Computed values

Formula  Space group  Method  Remark  Total magnetization [μB per formula unit]
PbNiBr₆  P4₂/m, tetragonal  r2SCAN+rVV10  -  0.00
RuNiPtTi  F-43m  optB88-vdW+SOC  -  0.50
RbLuZnSe₃  Cmcm, orthorhombic  r2SCAN+rVV10  -  0.00
Sr₃MgGe₂O₈  C2/c, monoclinic  r2SCAN  -  0.00
ZnTaAsO₆  P312, trigonal  r2SCAN  -  0.00
Lu₆Hf₂V₅Re₃B₃₂  Pm, monoclinic  HSE06  the magnetic order is undecided  0.11
Cd₃Y₄Fe₂  P2/m, monoclinic  r2SCAN  another spin order may be lower  3.33
Os11IrSi12  P3  r2SCAN  the magnetic order is undecided  0.95
Na₃Ag₃As₂  R3̄m, rhombohedral  HSE06  -  0.00
NbSi₃₁  I4̄3m, cubic  r2SCAN  the magnetic order is undecided  1.00
CsGaSeBr₂  P1̄, triclinic  r2SCAN  -  0.00
SrCr2As2  P-3m1  r2SCAN  -  0.00
trirutile-type Al₂TeO₆  -  HSE06  -  0.00
Li₂MnF₄  Aea2, orthorhombic  r2SCAN+U  -  0.00
AgMgIn₂V₃O₁₂  C2/c, monoclinic  PBEsol  -  0.00
CON2S2  C2/c  r2SCAN+rVV10  -  0.00
Mn₃ZnCr₈O₁₆  C222, orthorhombic  r2SCAN  another spin order may be lower  5.01
WO  Pm3̄m, cubic  r2SCAN  the magnetic order is undecided  0.00
Ta3Ni9Al4  Pm-3m  r2SCAN  -  0.00
cubic perovskite ThTaN₃  -  r2SCAN  -  0.00
LiNi₁₂In₂₈  Pm3̄m, cubic  r2SCAN  -  0.00
AlGe₃MoN₅  P1, triclinic  r2SCAN  -  0.00
NiGa₂ZrN₄  Cm, monoclinic  r2SCAN  the magnetic order is undecided  2.0
Cs2AgFeCl6  Fm-3m  PBEsol  not the ground state  4.66